First-principles data

crystal; space group; case; functional; remark; result
Sn₂La₅O₁₂; C2/m; As-on-Sn substitution (As_Sn), 1 in 4; HSE06; -; DOS near E_F (about ±0.4 eV) 0.627 states/eV per atom
FeIr6Pt; P4/mmm; neutral Ir vacancy (next to 2 Fe, 8 Ir and 2 Pt), 32-atom cell; TM; -; "DOS near E_F (about ±0.4 eV) 1.105 states/eV per atom; spin polarization ratio near the Fermi energy 15.22 %; largest atomic spin magnetic moment 2.638 μB"
TiMoSi; Ima2; -; vdW-DF3-opt1; -; "DOS near E_F (about ±0.4 eV) 0.786 states/eV per atom; mixing enthalpy with respect to I4/mcm Ti₂Si and I4/mcm Mo₂Si -59.80 meV atom⁻¹"
Zr2PdAl3; R-3m; Nb substituting for Zr, 1 in 8; r2SCAN; -; DOS near E_F (about ±0.4 eV) 0.785 states/eV per atom
ordered Mg₃In₀.₅Al₀.₅; P4/mmm; Ag-on-Mg substitution (Ag_Mg) (next to 2 Al, 2 In and 8 Mg), 16.7% Ag; r2SCAN; -; DOS near E_F (about ±0.4 eV) 0.362 states/eV per atom
AgAuLa₆; C2/m; -; PBEsol; -; DOS near E_F (about ±0.4 eV) 1.267 states/eV per atom
Pd₂PtY₃Mg₃; P31m; Zn-on-Mg substitution (Zn_Mg), 1 in 9; PBEsol; -; DOS near E_F (about ±0.4 eV) 0.710 states/eV per atom
AlFeSi; I4mm; neutral Fe on the Si site (Fe_Si), 27-atom cell; HSE06; -; "DOS near E_F (about ±0.4 eV) 0.120 states/eV per atom; spin polarization ratio near the Fermi energy 70.79 %; total magnetic moment per cell 13 μB; largest atomic spin magnetic moment 3.119 μB"
LaMg₂As₂; P-3m1; -; WC; -; DOS near E_F (about ±0.4 eV) 0.364 states/eV per atom
Sn₄Ni; Fmmm; -; optPBE-vdW; -; DOS near E_F (about ±0.4 eV) 0.507 states/eV per atom
RuScHf; Pmmm; 1 + 1 superlattice; PBEsol; -; DOS near E_F (about ±0.4 eV) 0.799 states/eV per atom
ordered W₀.₇₅Mo₀.₂₅SeTe; Pm; -3% biaxial strain in the (001) plane; r2SCAN+rVV10; -; DOS near E_F (about ±0.4 eV) 0.262 states/eV per atom
IrRhPt10; I4/mmm; +1.5% biaxial strain in the (001) plane; optB86b-vdW; -; DOS near E_F (about ±0.4 eV) 1.510 states/eV per atom
Sc3Hf2ZrIr6; Cmmm; -; LDA+SOC; -; DOS near E_F (about ±0.4 eV) 0.550 states/eV per atom
LaBaTe₂; R-3m; Se-on-Te substitution (Se_Te), 1 in 14; LDA; doubtful; DOS near E_F (about ±0.4 eV) 0.500 states/eV per atom
FeCrTa₂; Fm-3m; Cu-on-Fe substitution (Cu_Fe), 1 in 8; HSE06; -; DOS near E_F (about ±0.4 eV) 0.249 states/eV per atom
Hf2TaMoS8; P3m1; -; r2SCAN+rVV10; -; "DOS near E_F (about ±0.4 eV) 0.325 states/eV per atom; isotropic shear modulus μ (Hill approximation) 31.38 GPa; VRH Young's modulus 75.87 GPa; elastic stiffness c11 160.8 GPa; elastic stiffness c12 32.30 GPa; elastic stiffness c13 10.40 GPa"
Pt₉Hf₂Sb; P4/mmm; -; WC; -; DOS near E_F (about ±0.4 eV) 0.417 states/eV per atom
Ni₅Pt₂Fe₃; P4/mmm; Al-on-Ni substitution (Al_Ni) (site 2 of 3), 20% Al; OFR2; -; "DOS near E_F (about ±0.4 eV) 0.905 states/eV per atom; spin polarization ratio near the Fermi energy -49.96 %; total magnetic moment per cell 10.8 μB; largest atomic spin magnetic moment 2.848 μB"
WIrO₅; Amm2; -; vdW-DF2; -; DOS near E_F (about ±0.4 eV) 0.273 states/eV per atom
HfZrSn2Se8; P-1; -; rVV10; -; DOS near E_F (about ±0.4 eV) 0.393 states/eV per atom
La8Bi2AsP3Te2; C2/m; -; HSE12s; -; "DOS near E_F (about ±0.4 eV) 0.284 states/eV per atom; mixing enthalpy with respect to P2/m La₄BiAs₂Te and P2/m La₄BiP₂Te 0.698 meV atom⁻¹"
Ga4N3As; Cm; Pb substituting for Ga (next to 3 N), 1 in 16; PBEsol; -; DOS near E_F (about ±0.4 eV) 0.092 states/eV per atom
PbCu₄SiS₄Se₂; Cm; -2.4% biaxial strain in the (001) plane; PBEsol; -; "DOS near E_F (about ±0.4 eV) 0.323 states/eV per atom; energy difference ΔE with respect to the unstrained lattice 8.287 meV atom⁻¹; average in-plane normal stress (+ tensile, − compressive) -2.807 GPa"
L12 Ni₃Pt; -; -; PBEsol; -; "DOS near E_F (about ±0.4 eV) 1.505 states/eV per atom; spin polarization ratio near the Fermi energy -50.60 %; largest atomic spin magnetic moment 0.704 μB"
AuNiO2; R-3m; -; r2SCAN; -; "DOS near E_F (about ±0.4 eV) 0.451 states/eV per atom; spin polarization ratio near the Fermi energy 68.92 %; largest normal-mode wavenumber at the simulation cell's Brillouin-zone center 601.7 cm^-1; largest atomic spin magnetic moment 1.151 μB"
VMo₃S₄Se₄; Imm2; -; GFN1-xTB (tight binding); doubtful: it relaxed to a cell whose proportions differ from the given one's by over 8%; DOS near E_F (about ±0.4 eV) 0.538 states/eV per atom
Sn₄PdRhCa₂; Amm2; -; HSE06; -; DOS near E_F (about ±0.4 eV) 0.315 states/eV per atom
MgGe₆; Cmcm; -; GFN1-xTB (tight binding); doubtful: it relaxed to a cell whose proportions differ from the given one's by over 8%; DOS near E_F (about ±0.4 eV) 0.068 states/eV per atom
Rh2CuSi; P4/mmm; -; HSEsol; -; DOS near E_F (about ±0.4 eV) 0.273 states/eV per atom
BiIn₃Ag₁₂; Im-3m; -3.6% uniaxial strain along [001], other dimensions held; PBEsol; doubtful: the k-mesh, or the interpolation on it, may be too coarse; DOS near E_F (about ±0.4 eV) 0.288 states/eV per atom
ordered Sr₀.₅Ca₀.₅NbO₃; Pmn2₁; +1.5% uniaxial strain along [010]; BEEF-vdW; -; DOS near E_F (about ±0.4 eV) 0.317 states/eV per atom